LiSrGaN$_2$ (C2/m, no. 12), absolute temperature 300 K
functional: r²SCAN
third- to second-order force ratio F$_3$/F$_2$ in percent at classical thermal displacements: 17
% of heat-carrying phonon scattering from 4ph processes: 10
coherence contribution to lattice thermal conductivity in percent: 16

Fr$_2$AgF$_6$ (Fm$\bar{3}$m, no. 225)
functional: r2SCAN-L
remark: doubtful: the average over energy may be far from the value at the Fermi level itself, and can even change the other way
electronic density of states near the Fermi level (within about 0.4 eV): 0.613 states/eV per atom

Hf$_2$NbC$_3$ (P$\bar{3}$m1, no. 164), neutral V$_{\mathrm{C}}$ defect (next to 3 Hf and 3 Nb), relative to the pure elements, supercell of 24 atoms
functional: PBEsol
ΔE$_f$: 1.1 eV

V$_2$CrCo$_3$ (Cmmm, no. 65)
functional: r²SCAN
V$_{zz}$(V): -0.76 ×10²¹ V/m²
electric field gradient asymmetry η at the vanadium nucleus: 0.30
modulus of the vanadium nuclear quadrupole coupling e²Qq/h: 0.958 MHz
position of the highest-frequency peak in the vanadium NQR spectrum: 0.203 MHz
V$_{zz}$(Cr): -0.90 ×10²¹ V/m²
electric field gradient asymmetry η at the chromium nucleus: 0.33

Hf$_4$BiAsP$_2$ (P$\bar{6}$m2, no. 187)
functional: r²SCAN
Hf 5d contribution to N(E$_F$) in states per eV per Hf atom: 0.36
Bi 6s contribution to N(E$_F$) in states per eV per Bi atom: 0.008
Bi 6p contribution to N(E$_F$) in states per eV per Bi atom: 0.033
As 4s contribution to N(E$_F$) in states per eV per As atom: 0.003
As 4p contribution to N(E$_F$) in states per eV per As atom: 0.030
P 3p contribution to N(E$_F$) in states per eV per P atom: 0.021

polar orthorhombic HfO$_2$, hafnium-vacancy-assisted migration of hafnium-site lanthanum, 5- charge state
functional: r²SCAN
remark: The r2SCAN search in 96 sites also met a path whose top is at only about 2.7 eV; this method missed its lab check
migration energy within the (0 1 0) plane: 3.16 eV

TiVF$_6$ (Fm$\bar{3}$m, no. 225)
functional: r2SCAN+U
depth of the opposite-spin VBM below the overall VBM: 4.72 eV
opposite-spin conduction band edge above the CBM: 0.45 eV

Hf$_2$ZrC$_2$N (I4mm, no. 107)
functional: PBEsol
lowest zone-center optical phonon frequency (negative if imaginary): 135.2 cm⁻¹
phonon contribution to the basal-plane electrical resistivity at 300 K: 13.37 μΩ cm
c-axis resistivity due to electron-phonon scattering at 300 K: 13.43 μΩ cm
λ$_e$-ph: 0.380
electronic mean free path at T = 300 K: 10.88 nm

Sc2MgHfP4 (P2/m)
functional: r²SCAN
mean net atomic charge of Sc from Bader analysis: 1.71 e
mean net atomic charge of Mg from Bader analysis: 1.68 e
mean net atomic charge of Hf from Bader analysis: 1.96 e
mean net atomic charge of P from Bader analysis: -1.77 e

CaCuAuGa2 (I-4m2)
functional: r²SCAN
interband ε$_2$ at 3 eV: 5.5
interband ε$_2$ at 5 eV: 7.2

cubic InSb(110) grown on cubic Si(100), coincidence cell 2
functional: r2SCAN+rVV10
work of separation (WoS): 1.55 J/m2
minimum interfacial distance: 2.54 angstrom
interface dipole: -0.658 eV

CsTbP$_4$O$_{12}$(100) slab (P2$_1$, no. 4), O-terminated, with O and P beneath
functional: r²SCAN
E$_{surf}$: 0.5 J/m2

Rb$_3$GaO$_3$ (C2/m, no. 12)
functional: r²SCAN
average vibrational frequency of the rubidium atoms: 89 cm⁻¹
average vibrational frequency of the gallium atoms: 237 cm⁻¹
average vibrational frequency of the oxygen atoms: 347 cm⁻¹

AuAlS$_2$ (I4/mcm, no. 140), same cell size and shape as InAlS$_2$
functional: AM05
electronic density of states near the Fermi level (within about 0.2 eV): 0.183 states/eV per atom

Er$_2$SeS$_2$ (Immm, no. 71)
functional: HSE06+D3
volume per atom: 25 Å^3/atom

stannite Cu$_2$CdGeS$_4$
functional: r²SCAN
volumetric mass density: 4.62 g cm⁻³
formation energy with respect to competing phases: -5 meV per atom
cohesive energy: 3.59 eV per atom
lab value: Cu2CdGeS4 (orthorhombic, Pmn21): density 4.6067 g/cm³ (X-ray density)

orthorhombic Cu$_3$Sn(100) grown on tetragonal Sr$_4$P$_2$O(101)
functional: r2SCAN+rVV10
remark: this method failed a lab check: work of separation
work of separation (WoS): 1.23 J/m2

La2AuZn4Si3 (P-4m2)
functional: r²SCAN
mean atoms-in-molecules (AIM) basin volume for La: 21.9 Å³
mean atoms-in-molecules (AIM) basin volume for Au: 23.5 Å³
mean atoms-in-molecules (AIM) basin volume for Zn: 14.9 Å³
mean atoms-in-molecules (AIM) basin volume for Si: 20.9 Å³

ScZr2N2 (Immm)
functional: r²SCAN
magnetic moment per atom: 0.0 μB per atom

ZrTi$_2$InB (P4/mmm, no. 123)
functional: r²SCAN
solar-weighted absorptance of an optically thick sample: 50 %
daylight transmission at 10 nm thickness: 15 %
absorptive part ε$_2$ of the interband dielectric function averaged from 800 to 2500 nm: 17

Mg3RhIn3Ge2 (P-62m)
functional: r²SCAN
real part of the dielectric function at 633 nm: -0.61
dielectric loss factor ε″ at 633 nm wavelength: 30

CuAu(101)–polar orthorhombic hafnia-structured ZrO$_2$(210) interface
functional: r2SCAN+rVV10
remark: this method failed a lab check: a work of adhesion's change between two substrates
interfacial cleavage energy: 1.01 J/m2
adhesion energy W$_{ad}$ (capped at twice the metal's surface energy): 1.01 J/m2
wetting angle: 106 deg

SmDy$_2$YN$_4$ (P2/m, no. 10)
functional: r²SCAN
effective mass of electrons: 0.19 m_e

C$_{10}$H$_6$CuN$_4$NiS$_4$ (P4$_2$/mmc, no. 131)
functional: r2SCAN+U+rVV10 and HSE06
electronic part of the relative permittivity (ε$_{el}$): 3.63
ionic part of the relative permittivity: 0.59
n: 1.91
n$_{max}$ − n$_{min}$: 0.478
reflectivity below the band gap: 0.097
α$_{el}$: 41.4 Å³ per formula unit